Calculated properties

formula, theory, remark, result
amorphous Ge0.3Te0.21S0.49, r2SCAN+rVV10, a learned potential made the glass, harmonic phonon specific heat at 500 K 0.374 J g⁻¹ K⁻¹; harmonic phonon specific heat at 600 K 0.378 J g⁻¹ K⁻¹
amorphous Zn0.5Ge0.3W0.2O1.7, r2SCAN+rVV10, a learned potential made the glass, harmonic phonon specific heat at 100 K 0.199 J g⁻¹ K⁻¹; harmonic phonon specific heat at 150 K 0.280 J g⁻¹ K⁻¹; harmonic phonon specific heat at 200 K 0.341 J g⁻¹ K⁻¹; harmonic phonon specific heat at 250 K 0.388 J g⁻¹ K⁻¹; harmonic phonon specific heat at room temperature 0.423 J g⁻¹ K⁻¹; harmonic phonon specific heat at 400 K 0.471 J g⁻¹ K⁻¹
amorphous Hf0.86La0.14O1.93, r2SCAN+rVV10, a learned potential made the glass, harmonic phonon specific heat at 500 K 0.322 J g⁻¹ K⁻¹; harmonic phonon specific heat at 600 K 0.332 J g⁻¹ K⁻¹
"amorphous SiZrBOxNy (Si:Zr:B = 77:15:8, O:N = 45:55)", r2SCAN+rVV10, a learned potential made the glass, harmonic phonon specific heat at 500 K 0.836 J g⁻¹ K⁻¹; harmonic phonon specific heat at 600 K 0.893 J g⁻¹ K⁻¹
amorphous As0.12Sb0.31Te0.05Se0.52, r2SCAN+rVV10, a learned potential made the glass, harmonic phonon specific heat at 500 K 0.261 J g⁻¹ K⁻¹; harmonic phonon specific heat at 600 K 0.262 J g⁻¹ K⁻¹
amorphous Si0.76Sr0.14Al0.05B0.05O1.81, r2SCAN+rVV10, a learned potential made the glass, harmonic phonon specific heat at 500 K 0.864 J g⁻¹ K⁻¹; harmonic phonon specific heat at 600 K 0.918 J g⁻¹ K⁻¹
amorphous Ga0.06As0.36Te0.58, r2SCAN+rVV10, a learned potential made the glass, harmonic phonon specific heat at 500 K 0.234 J g⁻¹ K⁻¹; harmonic phonon specific heat at 600 K 0.235 J g⁻¹ K⁻¹
amorphous Si0.58La0.16Ti0.15B0.11O1.865, r2SCAN+rVV10, a learned potential made the glass, harmonic phonon specific heat at 500 K 0.755 J g⁻¹ K⁻¹; harmonic phonon specific heat at 600 K 0.799 J g⁻¹ K⁻¹